Calculated properties

Crystal & Symmetry & Theory & Cell volume per atom [A^3/atom] \\
\hline
Na7S2Cl3 & P3m1 & r²SCAN+rVV10 & 25.0 \\